DFT results

[r2SCAN] Cl3CsGe [R3m, rhombohedral]: density = 1.72 g/cm³, cohesive energy = 3.15 eV/atom; vs measured: Cl3CsGe (hexagonal): density = 3.15 g/cm³ (298 K)
[r2SCAN] TlPF6 [Pa-3]: density = 4.88 g/cm³, energy above competing phases = -141 meV/atom, cohesive energy = 4.05 eV/atom; vs measured: TlPF6 (cubic, Fm-3m): density = 4.6 g/cm³
[r2SCAN+rVV10] CsNaRu2O6 (cesium sodium ruthenium oxide) [C2/m, monoclinic]: density = 4.46 g/cm³, energy above competing phases = 25 meV/atom, cohesive energy = 4.65 eV/atom
[r2SCAN] BaPtSi (barium platinum silicide) [P2_13, cubic]: density = 8.04 g/cm³, energy above competing phases = -170 meV/atom, cohesive energy = 5.21 eV/atom, states at Fermi level = 0.21 per eV per atom
[r2SCAN+rVV10] HgHfS2 (mercury hafnium sulfide) [R-3m, rhombohedral]: density = 7.54 g/cm³, energy above competing phases = 41 meV/atom, cohesive energy = 4.71 eV/atom
[r2SCAN] PaGeTe [I4/mmm]: density = 9.46 g/cm³, energy above competing phases = -74 meV/atom, cohesive energy = 5.02 eV/atom, states at Fermi level = 0.60 per eV per atom
[r2SCAN+rVV10] BrC2Th2 [C2/m, monoclinic], ISPIN = 1: density = 9.16 g/cm³, cohesive energy = 6.83 eV/atom, states at Fermi level = 0.172 per eV per atom
[r2SCAN+rVV10] GeK2Se4Ti [I-42m, tetragonal]: density = 3.87 g/cm³, cohesive energy = 3.82 eV/atom
[r2SCAN] intermetallic Os2TiAl [Fm-3m, cubic]: density = 13.42 g/cm³, energy above competing phases = -22 meV/atom, cohesive energy = 6.79 eV/atom, states at Fermi level = 0.62 per eV per atom
[r2SCAN+U] FeVO4 (iron vanadium oxide) [P31c, trigonal]: density = 2.13 g/cm³, energy above competing phases = 56 meV/atom; vs measured: FeVO4 (P-1): density = 3.68 g/cm³
[r2SCAN+U] F5FeMn2O [Pmn2_1, orthorhombic]: density = 4.14 g/cm³, energy above competing phases = 7 meV/atom
[r2SCAN+U] B2Co3O6 [C2, monoclinic]: density = 4.34 g/cm³, energy above competing phases = 67 meV/atom
[PBE] beta-O2Pt: density = 11.38 g/cm³, energy above competing phases = -126 meV/atom, cohesive energy = 4.41 eV/atom; vs measured: O2Pt (P-3m1): density = 10.2 g/cm³
[PBEsol] cubic perovskite Br3CsGe: density = 4.533 g/cm³, mean distance to the nearest neighbour = 2.958 Å, lattice constant a = 5.464 Å, mean distance from the Ge site to its 6 nearest neighbours = 2.732 Å
[r2SCAN+U] CaMgO2 [P21/m], no spin: density = 3.47 g/cm³
[r2SCAN] B2CLuRe2 [I4/mmm, tetragonal]: density = 12.75 g/cm³, energy above competing phases = 293 meV/atom, cohesive energy = 6.76 eV/atom, states at Fermi level = 0.45 per eV per atom
[r2SCAN] Al4Ga2P5Si5 [R3m, rhombohedral]: density = 2.74 g/cm³, energy above competing phases = 42 meV/atom, cohesive energy = 4.17 eV/atom, states at Fermi level = 0.12 per eV per atom
[r2SCAN] AsCdK3Se [Pmc2_1, orthorhombic]: density = 3.38 g/cm³, cohesive energy = 2.36 eV/atom
[r2SCAN] intermetallic Nb3Hg [Pm-3n, cubic]: density = 10.82 g/cm³, states at Fermi level = 1.482 per eV per atom
[r2SCAN] SrAc2S4 (strontium actinium sulfide) [Cmcm, orthorhombic]: density = 5.21 g/cm³, energy above competing phases = 99 meV/atom, cohesive energy = 5.38 eV/atom
[r2SCAN] B2F7Li [P3, trigonal]: density = 2.07 g/cm³, energy above competing phases = 30 meV/atom, cohesive energy = 5.08 eV/atom
[r2SCAN+U] NaV2O3 [Cmc21]: density = 4.61 g/cm³, energy above competing phases = 44 meV/atom, states at Fermi level = 0.19 per eV per atom
[r2SCAN+rVV10] Tl2MgHfSe4 (thallium magnesium hafnium selenide) [C2/c, monoclinic]: density = 7.52 g/cm³, energy above competing phases = 7 meV/atom, cohesive energy = 4.13 eV/atom
[r2SCAN] LiCa3Ag2Pb3 [P-6m2]: density = 6.90 g/cm³, energy above competing phases = 8 meV/atom, cohesive energy = 2.95 eV/atom, states at Fermi level = 0.19 per eV per atom